Calculated properties

Cd3ZnSe3Te (Pm) by r2SCAN => calculated smallest direct gap 1.142 eV
C16H10O4S10 (P-1) by TPSSh => calculated smallest direct gap 1.389 eV